Simulation summary

| Compound | Space group | Theory | Cell volume V [Å³] | Number of formula units Z |
|---|---|---|---|---|
| CoSn2O6 | P1 | r2SCAN+U+rVV10 | 865.4 | 8 |